Within r2SCAN, a neutral tin vacancy defect in Sr3Sn2O7 (Cmcm, no. 63) (in the tin-rich limit) is found to have a change in total magnetic moment of 0.0 μB. A neutral silicon vacancy defect in orthorhombic MgSiN2 (Pna21, no. 33) (in the silicon-rich limit) was studied in r2SCAN, where its change in total magnetic moment equals 0.0 μB. A neutral cerium vacancy defect in CeHf3O8 (P-1, no. 2) (in the cerium-rich limit) was studied in r2SCAN, where its change in total magnetic moment equals 0.0 μB.